Calculated properties

When HfTiIr₂ [P4/mmm] is calculated with DFT (r2SCAN), the unit cell volume is 64.40 Å³ and the number of atoms in the cell is 4.

We ran HISS on CsInSe [Cmcm] and found that its conventional cell volume is 432.5 Å³ and its number of formula units Z is 4.

When TiV₂B₂ [P4/mbm] is calculated with DFT (r2SCAN), the conventional cell volume (Z = 2) is 103.3 Å³ and the volume per atom is 10.33 Å³.

We ran DFT (r2SCAN) on chalcopyrite copper gallium telluride and found that its unit cell volume is 437.3 Å³ and its number of atoms in the cell is 16.

When potassium tetrasilicate wadeite is calculated with r2SCAN+rVV10, the cell volume V (Z = 2) is 357.0 Å³ and the volume per atom is 11.90 Å³.

We ran DFT (r2SCAN) on Ga₂Ge₂O₇ [P2₁/c] and found that its unit cell volume (22 atoms) is 262.7 Å³ and its volume per atom is 11.94 Å³.

We ran MACE-MPA-0 (machine-learned potential) on Pb₅CdS₅Se [P3m1] and found that its conventional cell volume is 318.9 Å³ and its number of atoms in the cell is 12.

We ran DFT (r2SCAN) on NdFe₁₂B₆ [R-3m] and found that its conventional cell volume (hexagonal axes, Z = 3) is 604.2 Å³.

We ran DFT-PBEsol on Ge5SiN8 [R-3m] and found that its cell volume (hexagonal axes) is 408.8 Å³ and its number of formula units Z is 3.

When scandium monotelluride [Fm-3m] is calculated with DFT (r2SCAN), the cell volume (8 atoms) is 204.7 Å³ and the volume per atom is 25.58 Å³.

When NaCl-type calcium telluride is calculated with DFT-PBEsol, the cell volume is 250.0 Å³, the number of atoms in the cell is 8 and the volume per atom is 31.25 Å³.

When CdZn₂STe₂ [C222] is calculated with hybrid DFT (HSE06), the unit-cell volume (12 atoms) is 298.4 Å³.

We ran r2SCANh on K₁₆N₁₆O₁₆ClF₃₁ [P1] and found that its volume of the conventional unit cell is 1274 Å³ and its number of formula units Z is 1.

We ran PBE+D3(BJ) on InTaCl₈ [P2] and found that its cell volume is 278.4 Å³ and its number of formula units Z is 1.

When CaYCo₁₀ [P6/mmm] is calculated with DFT (r2SCAN), the cell volume V (Z = 1) is 167.4 Å³ and the volume per atom is 13.95 Å³.

We ran DFT (r2SCAN) on AuGaHfO₃ [C2/c] and found that its unit cell volume (Z = 8) is 644.2 Å³.

When Ba₂C₁₂HF [P-6m2] is calculated with DFT (r2SCAN), the unit cell volume is 182.6 Å³ and the number of atoms in the cell is 16.

We ran DFT-PBEsol on CaMgSi₂Ge [Pm] and found that its conventional cell volume (Z = 2) is 228.3 Å³.

We ran DFT-PBEsol on γ-lithium phosphate and found that its volume of the unit cell (32 atoms) is 314.5 Å³.

We ran PET-OMat-S (machine-learned potential) on PuRu2 [Fd-3m] and found that its unit cell volume (24 atoms) is 419.9 Å³ and its volume per atom is 17.50 Å³.

When SbB₃N₄ [P-4m2] is calculated with r2SCAN+D3(BJ), the unit-cell volume is 64.79 Å³, the number of atoms in the cell is 8 and the volume per atom is 8.099 Å³.

We ran DFT-PBEsol on BeZn₃S₃Se [Cm] and found that its volume of the conventional unit cell is 298.6 Å³ and its number of formula units Z is 2.

When LaTi₃O₆ [P2₁/c] is calculated with r2SCAN+U, the cell volume is 969.6 Å³, the number of formula units Z is 8 and the volume per atom is 12.12 Å³.

We ran AM05 on Y₃InN₄ [R-3m] and found that its conventional cell volume (hexagonal axes) is 332.1 Å³ and its number of formula units Z is 3.

When La2HfN2S2 [P-6m2] is calculated with DFT-PBE, the cell volume (7 atoms) is 142.9 Å³ and the volume per atom is 20.41 Å³.

We ran DFT (r2SCAN) on L21 Pd₂HfAl and found that its unit cell volume (16 atoms) is 260.5 Å³ and its volume per atom is 16.28 Å³.

When double perovskite barium nickel tungstate is calculated with hybrid DFT (HSE06), the unit cell volume (40 atoms) is 524.8 Å³.

We ran rVV10 on PrLuSe₃ [Cmcm] and found that its unit cell volume is 543.0 Å³ and its number of formula units Z is 4.

When Al₂In₂PAs₃ [C2/m] is calculated with DFT (r2SCAN), the unit cell volume is 320.3 Å³, the number of formula units Z is 2 and the volume per atom is 20.02 Å³.

When TiFe14Ga [Cmmm] is calculated with DFT (r2SCAN), the cell volume (32 atoms) is 384.6 Å³.

We ran PET-OMat-S (machine-learned potential) on W2RuPt9 [P4/mmm] and found that its volume of the unit cell is 186.3 Å³ and its number of atoms in the cell is 12.

When Al₄Se₃ [Pnnm] is calculated with r2SCAN+rVV10, the unit cell volume is 607.3 Å³ and the number of formula units Z is 4.